Calculated properties

Li as an interstitial at the interface of SiO2 on Si(001), graded model, 1.69×10¹⁴ per cm² | HSE06 hybrid DFT (remark: includes band bending; a lone dopant may differ; an idealized interface; this method failed its lab check) | dopant-induced potential step at the SiO2/Si interface (positive when SiO2 bands rise relative to Si): -2.08 eV